## ordered Cu2Zn0.5Cd0.5GeSe4 (Amm2)
AM05 results
unit cell volume: 713.4 Å³
number of atoms in the cell: 32
volume per atom: 22.29 Å³

## Al1 Fe1 Li2 O4 (Pmn2_1)
DFT (PBEsol) results
unit cell volume (Z = 2): 167.6 Å³